LaMg₂Al₉ [R-3m]
functional: r2SCAN
volume-normalized absorption cross section of a small nanosphere in water (400–700 nm): 7.9 μm²/μm³
volume-normalized absorption cross section of a small nanosphere in water (700–1350 nm): 2.1 μm²/μm³

NiNb [Pm-3m]
functional: MACE-MPA-0 (machine-learned potential)
remark: doubtful: the cell is unstable against strain in DFT
elastic modulus C11: 146.3 GPa
elastic modulus C12: 197.8 GPa
elastic modulus C44: 46.76 GPa

TiS₂ [P6₃mc], (0001) biaxial strain, ε = +0.8%
functional: rVV10
lowest q = 0 optical phonon frequency ν_opt (minus sign if imaginary): 24.51 cm^-1